First-principles data

Zn₂GaSc₃O₈ [No. 166] | WC | unit cell volume (hexagonal axes): 483.5 Å³ | number of formula units Z: 3 | volume per atom: 11.51 Å³
RbGeBr₃ [No. 160] | r2SCAN+rVV10 | cell volume V (hexagonal axes): 505.7 Å³ | number of formula units Z: 3 | volume per atom: 33.71 Å³